First-principles data

PbPt$_2$Ca$_2$ (No. 15) was studied in DFT-r2SCAN, where its crystal density equals 9.72 g/cm³, its decomposition energy (negative if stable) equals -20 meV per atom, its E$_{coh}$ equals 4.57 eV per atom and its electronic DOS g(E$_F$) equals 0.54 per eV per atom.
VAlO$_3$ (No. 11) was studied in r2SCAN+U, where its B/G ratio equals 1.80, its speed of sound (longitudinal) equals 7.86 km/s, its v$_t$ equals 4.44 km/s, its average elastic wave velocity v$_m$ equals 4.94 km/s, its Debye temperature equals 665 K and its minimum lattice thermal conductivity equals 1.9 W/(m K).